Computed values

When ordered Mg₀.₄Zn₀.₆Se₀.₂S₀.₈ (I4̄m2) is calculated with ensemble Monte Carlo (on r²SCAN's valleys corrected by HSE06), the relative decrease in electron velocity between the peak-velocity field and twice that field is 31 %, the peak drift velocity v_p of electrons is 1.79 10⁷ cm/s, the field E at which electron v_d reaches 90% of v_max is 72 kV/cm, the electron drift mobility in the field direction from Monte Carlo simulation is 390 cm2/V·s, the field strength at which the electron drift velocity v_d peaks is 96 kV/cm and the mean electron energy ⟨E⟩ (F = 100 kV/cm) is 0.356 eV. When CrTaO4 (C2/m) is calculated with r²SCAN+U, the maximum integrated spin magnetization within an atomic sphere is 2.38 Bohr magnetons. We ran r²SCAN+rVV10 on 3R-Lu₂CCl₂ and found that its V_zz(Lu) is 3.19 ×10²¹ V/m², its asymmetry parameter η of the Lu EFG tensor is 0.00, its absolute value of eQV_zz/h at the lutetium nucleus is 269 MHz, its position of the highest-frequency peak in the lutetium NQR spectrum is 57.7 MHz, its V_zz(C) is 0.136 ×10²¹ V/m² and its asymmetry parameter η of the C EFG tensor is 0.00. We ran r²SCAN+rVV10 on the interface between Ni(001) and LaScO₃(100) (orthorhombic perovskite structure) and found that its equilibrium interfacial distance d_0 is 1.55 angstrom. When ordered Mg₀.₂Hg₀.₈Te (I4̄m2) is calculated with HSE06 + SOC, the intrinsic thermopower at 300 K is -309 μV/K, the intrinsic thermopower at 600 K is -165 μV/K and the intrinsic thermopower at 900 K is -125 μV/K. When the point defect O_F in Ag₃HfF₇ (Cm) (site 4b at 0.36 0.19 0.86) is calculated with r²SCAN with HSE06 band edges, the zero-phonon line energy E_ZPL for capture of a hole by the defect with charge -1 is 1.79 eV, the structural relaxation energy after a defect of charge -1 captures a hole is 0.90 eV, the ΔE_b (classical, nonradiative hole capture, q = -1) is 0.22 eV and the luminescence peak if a centre of charge -1 captures a hole radiatively is 0.89 eV. We ran hybrid DFT (HSE06) on the point defect Sn_As in PtAs₂ (Pa3̄) and found that its acceptor ionization energy (0/-1) is 0.00 eV and its transition level ε(0/-1) measured down from the CBM is 0.61 eV. We ran DFT (r2SCAN) on Y₂NiTe (Cmcm) and found that its Y 4d partial density of states at the Fermi level per eV per Y atom is 0.77, its Ni 3d partial density of states at the Fermi level per eV per Ni atom is 0.41, its Te 5s partial density of states at the Fermi level per eV per Te atom is 0.005 and its Te 5p partial density of states at the Fermi level per eV per Te atom is 0.094.